Computed values

formula & space group & system & method & remark & result \\
\hline
TlAsS$_2$ & No. 14 & - & OFR2 & - & formation energy -0.3 eV per atom \\
Ge$_3$C & No. 166 & +0.8% biaxial strain in the (0001) plane & DFT-r2SCAN & - & density of states within about 0.2 eV of the Fermi energy 0.048 states/eV per atom; strain energy 1.480 meV atom⁻¹; mean in-plane stress σ$_∥$ (positive = tensile) 1.724 GPa \\
2H-MoS$_2$ & - & $\mathrm{Ga_{Mo}}$ defect & DFT-HSE06 & further charges may be stable & trap level E$_t$ − E$_v$ (0/-) 0.34 eV; trap depth E$_c$ − E$_t$ (0/-) 1.11 eV \\
barium gallium germanide (BaGa$_4$Ge$_3$) & No. 123 & - & DFT-r2SCAN & - & volume-normalised absorption cross-section of a small spherical particle in water over 400–700 nm 9.7 μm²/μm³; volume-normalised absorption cross-section of a small spherical particle in water over 700–1350 nm 3.1 μm²/μm³ \\